{"compound": "CaCuSF", "space_group": "P4/nmm, #129", "method": "AFQMC on cohesion (against r2SCAN+rVV10)", "auxiliary-field quantum Monte Carlo correction to the cohesive energy [eV atom⁻¹]": -0.33}